Calculations on MoN2 (molybdenum dinitride) (P-6m2, No. 187) with DFT-PBEsol yield a volume of the unit cell (Z = 1) of 27.97 Å³.
Calculations on CaNiN (calcium nickel nitride) (P42/mmc, No. 131) with r2SCAN+rVV10 yield a unit cell volume (Z = 2) of 86.64 Å³.
With r2SCANh, we obtain for α-silver(II) fluoride a conventional cell volume of 166.3 Å³ and a number of atoms in the cell of 12.
Calculations on CaTaNbO6 (Cm, No. 8) with MACE-MPA-0 (machine-learned potential) yield a unit cell volume of 257.1 Å³ and a number of atoms in the cell of 18.